With DFT-PBEsol, we obtain for Fe3MnB2 [Fmm2] a volume of the conventional unit cell (24 atoms) of 205.8 Å³.
With DFT (r2SCAN), we obtain for Ag3AlIn2Te6 [C2] a volume of the conventional unit cell (24 atoms) of 789.4 Å³ and a volume per atom of 32.89 Å³.
Calculations on Y3Co6Ge5 [Pmmn] with DFT (r2SCAN) yield a volume of the conventional unit cell of 448.3 Å³, a number of atoms in the cell of 28 and a volume per atom of 16.01 Å³.
With DFT-PBEsol, we obtain for ScPtP [F-43m] a volume of the conventional unit cell (Z = 4) of 211.7 Å³.
With SevenNet-l3i5 (machine-learned potential), we obtain for Cs2AuI [Fm-3m] a volume of the conventional unit cell of 742.0 Å³ and a number of formula units Z of 4.
With DFT-PBEsol, we obtain for Y2CN2O2 [P6_3/mmc] a volume of the conventional unit cell of 191.3 Å³ and a number of atoms in the cell of 14.
Calculations on PbO [P4/n] with HSE06+D3 yield a volume of the conventional unit cell (Z = 30) of 1256 Å³ and a volume per atom of 20.93 Å³.
Calculations on Pd2NiGe4 [R-3m] with DFT-PBEsol yield a volume of the conventional unit cell (hexagonal axes, Z = 3) of 340.0 Å³ and a volume per atom of 16.19 Å³.
With PET-MAD-S 1.6 (machine-learned potential), we obtain for stannite Cu2ZnGeTe4 a volume of the conventional unit cell (Z = 2) of 436.5 Å³ and a volume per atom of 27.28 Å³.
With DFT-PBEsol, we obtain for NaNbO3 [P4mm] a volume of the conventional unit cell of 61.90 Å³, a number of formula units Z of 1 and a volume per atom of 12.38 Å³.
Calculations on Cd2ZnCl6 [P-3m1] with PBE+D3(BJ) yield a volume of the conventional unit cell of 214.6 Å³ and a number of atoms in the cell of 9.
Calculations on Zr4SiSn [I422] with PET-OMat-S (machine-learned potential) yield a volume of the conventional unit cell of 255.2 Å³ and a number of formula units Z of 2.
With DFT (r2SCAN), we obtain for Sr3GeO5 [P6_3mc] a volume of the conventional unit cell of 299.7 Å³ and a number of formula units Z of 2.
With DFT (r2SCAN), we obtain for hexagonal close-packed Pb a volume of the conventional unit cell (2 atoms) of 61.66 Å³ and a volume per atom of 30.83 Å³.
With DFT-PBE, we obtain for spinel CdAl2Se4 a volume of the conventional unit cell of 1315 Å³, a number of atoms in the cell of 56 and a volume per atom of 23.47 Å³.
Calculations on ScWV4 [F-43m] with rMS-RPBEl yield a volume of the conventional unit cell (Z = 4) of 363.9 Å³.